Simulation summary

Compound; Space group; System; Theory; Remark; Lowest stable charge [e]
InGaZnO4; P2/m; N on O's site next to a vacancy of In, an ordered alloy; DFT-HSE06; shallow levels aren't counted; -3